First-principles data

compound, space group, functional, result
platinum titanium fluoride (PtTiF7), "Ccce, No. 68", r2SCAN+rVV10, unit cell volume 1075 Å³; number of formula units Z 8
Ba2KSb2O7, "I4/mmm, No. 139", DFT (r2SCAN), unit cell volume 369.1 Å³; number of atoms in the cell 24
HgAgCuSiS4, "I-4, No. 82", DFT (r2SCAN), unit cell volume (Z = 2) 331.1 Å³
SrAuSb, P-6m2, r2SCAN+rVV10, unit cell volume 84.42 Å³; number of formula units Z 1
La3Bi2Ga3O12, Ia-3d, DFT (r2SCAN), unit cell volume 2341 Å³; number of formula units Z 8
Ga2PSb, P3m1, r2SCAN+SOC, unit cell volume 390.5 Å³; number of formula units Z 4
rubidium iron arsenide (RbFe2As2), "I4/mmm, No. 139", CHGNet 0.3.0 (machine-learned potential), unit cell volume 215.6 Å³; number of atoms in the cell 10
K2MoO4, C2/m, DFT (r2SCAN), unit cell volume 506.2 Å³; number of atoms in the cell 28
intermetallic HfRu5Cu2, "Pma2, No. 28", DFT (r2SCAN), unit cell volume 1114 Å³; number of atoms in the cell 80
CdZn3S3Se, R3m, PET-MAD-S 1.6 (machine-learned potential), unit cell volume (hexagonal axes) 522.2 Å³; number of formula units Z 3; volume per atom 21.76 Å³
Cd3SSe2, "Imm2, No. 44", PET-MAD-S 1.6 (machine-learned potential), unit cell volume 331.4 Å³; number of formula units Z 2; volume per atom 27.61 Å³
In2CdSiAs3P, "Cm, No. 8", DFT-PBEsol, unit cell volume 402.1 Å³; number of formula units Z 2